Sc2Ni3Si4 (Cmce)
functional: DFT (r2SCAN)
volume per atom: 13 A^3/atom